{"compound": "orthorhombic Zr2ZnN", "space_group": "Cmcm", "method": "r2SCAN", "net magnetic moment per formula unit [μB]": 0.00}